Calculated properties

r2SCAN gives Rh₆VMg₅ (space group Cmmm, #65) an unscreened Drude plasma energy of 4.77 eV, a lowest principal unscreened plasma frequency of 4.62 eV, a position of the lowest plasmon resonance of 7.75 eV, a localized surface plasmon resonance quality factor −ε1/ε2 at 633 nm of 0.04, a solar absorptance αs (opaque) of 37 % and a T_vis of a 10 nm film of 17 %.

r2SCAN gives ZnNi₆Zr₂ (space group C2/m, #12) an unscreened Drude plasma energy of 2.85 eV, a lowest principal unscreened plasma frequency of 2.53 eV, a position of the lowest plasmon resonance of 15.29 eV, a localized surface plasmon resonance quality factor −ε1/ε2 at 633 nm of 0.29, a solar absorptance αs (opaque) of 36 % and a T_vis of a 10 nm film of 23 %.

r2SCAN gives Zn3Al4 (space group P6/mmm) an unscreened Drude plasma energy of 9.53 eV, a lowest principal unscreened plasma frequency of 9.07 eV, a position of the lowest plasmon resonance of 14.43 eV, a localized surface plasmon resonance quality factor −ε1/ε2 at 633 nm of 2.2, a solar absorptance αs (opaque) of 11 % and a T_vis of a 10 nm film of 8 %.

r2SCAN predicts that PtPd₆Ta (space group I4/mmm, #139) has an unscreened Drude plasma energy of 3.79 eV, a lowest principal unscreened plasma frequency of 3.44 eV, a position of the lowest plasmon resonance of 22.72 eV, a localized surface plasmon resonance quality factor −ε1/ε2 at 633 nm of 0.28, a solar absorptance αs (opaque) of 35 % and a T_vis of a 10 nm film of 16 %.

r2SCAN+rVV10 gives GaNiSrBa (space group R3m, #160) an unscreened Drude plasma energy of 3.03 eV, a lowest principal unscreened plasma frequency of 1.62 eV, a position of the lowest plasmon resonance of 4.84 eV, a width of the transparent region above the plasmon frequency of 0.00 eV, a localized surface plasmon resonance quality factor −ε1/ε2 at 633 nm of 0.82 and a solar absorptance αs (opaque) of 40 %.

r2SCAN predicts that ScZr3Ru4 (space group Pmmm) has an unscreened Drude plasma energy of 5.07 eV, a lowest principal unscreened plasma frequency of 4.75 eV, a position of the lowest plasmon resonance of 11.62 eV, a solar absorptance αs (opaque) of 46 %, a T_vis of a 10 nm film of 23 % and an energy width ΔE of the hyperbolic window of 0.00 eV.

r2SCAN gives Sn₆AuPd₃ (space group R3̄m, #166) an unscreened Drude plasma energy of 5.77 eV, a lowest principal unscreened plasma frequency of 4.53 eV, a position of the lowest plasmon resonance of 13.29 eV, a localized surface plasmon resonance quality factor −ε1/ε2 at 633 nm of 0.34, a solar absorptance αs (opaque) of 30 % and a T_vis of a 10 nm film of 16 %.

r2SCAN gives Sn₂RhSc (space group Cmcm, #63) an unscreened Drude plasma energy of 3.62 eV, a lowest principal unscreened plasma frequency of 3.12 eV, a position of the lowest plasmon resonance of 14.84 eV, a solar absorptance αs (opaque) of 47 %, a T_vis of a 10 nm film of 26 % and an energy width ΔE of the hyperbolic window of 0.00 eV.

r2SCAN+rVV10 predicts that Au₄Ba₃Sb₄ (space group C2/m, #12) has an unscreened Drude plasma energy of 2.02 eV, a lowest principal unscreened plasma frequency of 1.57 eV, a position of the lowest plasmon resonance of 11.20 eV, a solar absorptance αs (opaque) of 53 %, a T_vis of a 10 nm film of 32 % and an energy width ΔE of the hyperbolic window of 0.00 eV.

r2SCAN predicts that GaAu₄Mg₅ (space group P4/mmm, #123) has an unscreened Drude plasma energy of 8.12 eV, a lowest principal unscreened plasma frequency of 7.48 eV, a position of the lowest plasmon resonance of 8.76 eV, a localized surface plasmon resonance quality factor −ε1/ε2 at 633 nm of 2.6, a solar absorptance αs (opaque) of 13 % and a T_vis of a 10 nm film of 25 %.

r2SCAN predicts that GaPtLu (space group Pnma, #62) has an unscreened Drude plasma energy of 4.55 eV, a lowest principal unscreened plasma frequency of 3.69 eV, a position of the lowest plasmon resonance of 14.83 eV, a localized surface plasmon resonance quality factor −ε1/ε2 at 633 nm of 0.13, a solar absorptance αs (opaque) of 41 % and a T_vis of a 10 nm film of 37 %.

r2SCAN gives NiSrGe₃ (space group I4mm, #107) an unscreened Drude plasma energy of 4.80 eV, a lowest principal unscreened plasma frequency of 4.07 eV, a position of the lowest plasmon resonance of 15.05 eV, a solar absorptance αs (opaque) of 41 %, a T_vis of a 10 nm film of 21 % and an energy width ΔE of the hyperbolic window of 0.00 eV.